Calculated properties

crystal	space group	method	remark	result
rhombohedral AgAuSn	R-3m	PET-MAD-S 1.6 (machine-learned potential)	-	lowest optical phonon at the zone centre (negative if imaginary) 28.74 cm⁻¹
orthorhombic SrTeSe2	Pmn21	r²SCAN	signs depend on the cell's orientation	second-harmonic coefficient (d33) 186 pm/V; second-harmonic coefficient (d31) 156 pm/V; second-harmonic coefficient (d32) -0.15 pm/V